Calculated properties

We ran HSE on a complex of a carbon-for-silicon substitution and sodium in an interstitial position in alpha-quartz SiO$_2$ (remark: the host may rearrange around C_Si–Na_i(-2); some electrons of C_Si–Na_i(-2) may be the host's own; C_Si–Na_i can rearrange into a lower defect) and found that its net spin moment (charge -2) is 1 μB.
We ran HSE on Mg on Hf's site next to Y on Zr's site in HfZrO4 (Pc) (an ordered alloy) and found that its net spin moment (charge -1) is 0 μB and its net spin moment (charge -3) is 0 μB.
We ran HSE on Al on Si's site next to P on C's site in 4H-SiC (P63mc) and found that its net spin moment (charge 0) is 0 μB.
We ran HSE on a complex of a nitrogen-for-oxygen substitution and a tantalum-for-zirconium substitution in monoclinic ZrO$_2$ (remark: N_O–Ta_Zr(+6) may not be converged) and found that its net spin moment (charge +6) is 0 μB.
We ran HSE on a complex of a nitrogen-for-oxygen substitution and hydrogen in an interstitial position in ZnO and found that its net spin moment (charge +1) is 1 μB and its net spin moment (charge 0) is 0 μB.
When a complex of a carbon-for-boron substitution and a missing boron atom in BN (F$\bar{4}$3m, #216) is calculated with HSE, the net spin moment (charge +1) is 3 μB, the net spin moment (charge 0) is 2 μB, the net spin moment (charge -1) is 1 μB and the net spin moment (charge -2) is 0 μB.
We ran HSE on a complex of a magnesium-for-hafnium substitution and hydrogen in an interstitial position in HfO$_2$ (Pca2$_1$, #29) (remark: the host may rearrange around Mg_Hf–H_i(+2); a lower state of Mg_Hf–H_i(+2) may be missing) and found that its net spin moment (charge +2) is 1 μB.
When Li on Al's site next to Li on Al's site in wurtzite AlN (P63mc) is calculated with HSE (remark: Li_Al–Li_Al can rearrange into a lower defect; another spin is within 0.1 eV), the net spin moment (charge -1) is 1 μB.
When a complex of an aluminum-for-silicon substitution and a phosphorus-for-silicon substitution in hafnon (HfSiO$_4$) is calculated with HSE, the net spin moment (charge +1) is 1 μB and the net spin moment (charge 0) is 0 μB.
We ran HSE on a complex of a molybdenum-for-tungsten substitution and a missing sulfur atom in tungstenite (WS$_2$) (P6$_3$/mmc, #194) and found that its net spin moment (charge 0) is 0 μB and its net spin moment (charge -1) is 1 μB.
We ran HSE on a complex of an indium-for-gallium substitution and a magnesium-for-gallium substitution in GaAs and found that its net spin moment (charge -1) is 0 μB.
When Al on Zn's site next to P on Te's site in ZnTe (F-43m) is calculated with HSE, the net spin moment (charge 0) is 0 μB.
When a complex of a gallium antisite on the zinc site and a magnesium-for-zinc substitution in ZnGaInO$_4$ (P2/m, #10) (an ordered alloy) is calculated with HSE, the net spin moment (charge +1) is 0 μB.
When a complex of a germanium-for-silicon substitution and a titanium-for-silicon substitution in beta-Si$_3$N$_4$ (P6$_3$/m, #176) is calculated with HSE, the net spin moment (charge 0) is 0 μB and the net spin moment (charge -1) is 1 μB.
When a complex of a germanium-for-lanthanum substitution and a germanium-for-lanthanum substitution in A-La$_2$O$_3$ is calculated with HSE (remark: some electrons of Ge_La–Ge_La(-4) may be the host's own; Ge_La–Ge_La(-4) may not be converged; the host may rearrange around Ge_La–Ge_La(-4)), the net spin moment (charge -4) is 0 μB.
We ran HSE on a complex of a carbon-for-silicon substitution and a missing silicon atom in zinc-blende Si$_{0.5}$Ge$_{0.5}$ (an ordered alloy) (remark: C_Si–v_Si can rearrange into a lower defect) and found that its net spin moment (charge +1) is 1 μB.
When a complex of a substitutional gold impurity and a substitutional selenium impurity in Si is calculated with HSE, the net spin moment (charge +2) is 1 μB, the net spin moment (charge 0) is 1 μB and the net spin moment (charge -1) is 0 μB.
We ran HSE on a complex of a carbon-for-gallium substitution and a germanium-for-gallium substitution in GaN and found that its net spin moment (charge +2) is 0 μB and its net spin moment (charge +1) is 1 μB.
When a germanium-for-yttrium substitution in cubic Y$_2$O$_3$ is calculated with HSE, the net spin moment (charge +1) is 0 μB and the net spin moment (charge -1) is 0 μB.
When a boron-for-germanium substitution in α-quartz GeO$_2$ (P3$_1$21, #152) is calculated with HSE (remark: the host may rearrange around B_Ge(+1)), the net spin moment (charge +1) is 2 μB.
When a complex of a hafnium-for-aluminum substitution and a missing aluminum atom in theta-Al$_2$O$_3$ is calculated with HSE (remark: another spin is within 0.1 eV), the net spin moment (charge +1) is 3 μB and the net spin moment (charge 0) is 2 μB.
When Al on Si's site next to Al on Si's site in ZrSiO4 (I41/amd) is calculated with HSE (remark: Al_Si–Al_Si(+2) can rearrange into a lower defect; the host may rearrange around Al_Si–Al_Si(+2)), the net spin moment (charge +2) is 2 μB.
We ran HSE on Nb on Sn's site next to Zn on Sn's site in rutile SnO2 (P42/mnm) and found that its net spin moment (charge +1) is 2 μB, its net spin moment (charge 0) is 1 μB and its net spin moment (charge -1) is 0 μB.
We ran HSE on a complex of a phosphorus-for-sulfur substitution and a selenium-for-sulfur substitution in molybdenite (MoS$_2$) (P6$_3$/mmc, #194) (remark: P_S–Se_S(-1) has its parts in two layers) and found that its net spin moment (charge -1) is 0 μB.